Q: What does r²SCAN give for Ge4LuZr5 (Amm2)?
A: The bulk modulus B0 is 119 GPa.

Task: estimate the PBEsol result for AlAs2Ga3InSb3 (Cm).
Answer: bulk modulus B0 55 GPa